Simulation summary

cadmium mercury selenide (CdHg4Se5) (I-4m2)
functional: PBE
cell volume V: 612.8 Å³
number of formula units Z: 2

Tl4NiOF4 (P4/nmm)
functional: r2SCAN+U
volume of the conventional unit cell (Z = 2): 398.0 Å³

mercury platinum sulfide (HgPt2S3) (P-3m1)
functional: r²SCAN
unit cell volume: 232.8 Å³
number of formula units Z: 2
volume per atom: 19.40 Å³

Ir-Cu-Ag compound IrCu3Ag2 (P-3m1)
functional: PBEsol
unit-cell volume (Z = 1): 82.08 Å³

Li-Mg-Eu compound Li12Mg16Eu (I-43m)
functional: PBE+U
volume of the unit cell: 1273 Å³
number of formula units Z: 2

zinc sulfide (ZnS) (P6_3/mmc)
functional: PET-OMAD-S (machine-learned potential)
unit cell volume: 64.05 Å³
number of formula units Z: 2
volume per atom: 16.01 Å³

RhSbP (P2_1/c)
functional: r²SCAN
cell volume (12 atoms): 221.9 Å³
volume per atom: 18.49 Å³

Nb (Im-3m)
functional: optB86b-vdW
conventional cell volume (2 atoms): 35.47 Å³

cinnabar (HgS)
functional: HSE06+D3
unit cell volume: 138.1 Å³
number of formula units Z: 3

BeF2 (I-42d)
functional: SevenNet-l3i5 (machine-learned potential)
volume of the conventional unit cell (12 atoms): 162.9 Å³
volume per atom: 13.57 Å³

MgCd2HgSe4 (P3m1)
functional: HISS+SOC
volume of the unit cell (8 atoms): 223.5 Å³
volume per atom: 27.94 Å³

TlO4Br (Pnma)
functional: PBEsol
unit cell volume: 421.7 Å³
number of formula units Z: 4

Hf-Mn-Sn compound HfMn6Sn6 (P6/mmm)
functional: PET-OMat-S (machine-learned potential)
unit cell volume (13 atoms): 227.8 Å³
volume per atom: 17.52 Å³

vanadium oxide (V3O5) (Cc)
functional: r2SCAN+U
cell volume V: 329.6 Å³
number of atoms in the cell: 32

hafnium niobium titanium oxide (HfNb2TiO8) (Cmm2)
functional: optB88-vdW+U
volume of the unit cell: 293.6 Å³
number of formula units Z: 2

rock salt SnS
functional: r²SCAN
volume of the conventional unit cell (Z = 4): 195.8 Å³

bismuth niobium oxide (BiNbO4) (C2/c)
functional: r2SCAN+rVV10
cell volume V: 312.5 Å³
number of atoms in the cell: 24
volume per atom: 13.02 Å³

CdIn2SnAs2P2 (Fmm2)
functional: r²SCAN
unit-cell volume (Z = 4): 863.7 Å³

strontium calcium iron oxide (Sr3CaFe4O12) (P4/mmm)
functional: r²SCAN
volume of the unit cell: 220.8 Å³
number of formula units Z: 1

YSi2 (P6/mmm)
functional: PET-OMAD-S (machine-learned potential)
unit cell volume (Z = 1): 55.80 Å³
volume per atom: 18.60 Å³

orthorhombic BaTiO3
functional: LDA
cell volume (Z = 2): 124.5 Å³
volume per atom: 12.45 Å³

SrPb2NdGaTi3O12 (P1)
functional: r²SCAN
cell volume V (Z = 1): 256.0 Å³

strontium lanthanum phosphide (SrLa2P) (R3m)
functional: PBEsol
unit cell volume (hexagonal axes, Z = 3): 450.1 Å³

aluminum chromium nickel carbide (AlCrNi2C) (P4/mmm)
functional: PET-OMat-S (machine-learned potential)
volume of the conventional unit cell (Z = 1): 54.69 Å³

YSiGeNbSe8 (I-4m2)
functional: MACE-MPA-0 (machine-learned potential)
unit cell volume (Z = 2): 655.5 Å³
volume per atom: 27.31 Å³

Nb-Au compound NbAu2 (P6/mmm)
functional: r²SCAN
volume of the conventional unit cell: 103.3 Å³
number of atoms in the cell: 6

monoclinic Li2ZrO3 (C2/c)
functional: PBEsol
cell volume (24 atoms): 239.9 Å³

lead molybdenum oxide (Pb3MoO6) (R-3)
functional: r2SCAN+rVV10
volume of the unit cell (hexagonal axes): 968.4 Å³
number of formula units Z: 6

SnSi3 (P-3m1)
functional: PET-OMat-S (machine-learned potential)
volume of the unit cell (8 atoms): 191.4 Å³

Sr3BeIn8I32 (P1)
functional: optB86b-vdW
unit cell volume: 1943 Å³
number of atoms in the cell: 44

Na-Mg-Bi compound NaMg4Bi3 (R-3m)
functional: r2SCAN+rVV10
unit cell volume (hexagonal axes): 705.8 Å³
number of atoms in the cell: 24
volume per atom: 29.41 Å³

vanadium tungsten carbide (VWC) (P2_12_12)
functional: r²SCAN
cell volume V: 139.6 Å³
number of formula units Z: 4
volume per atom: 11.63 Å³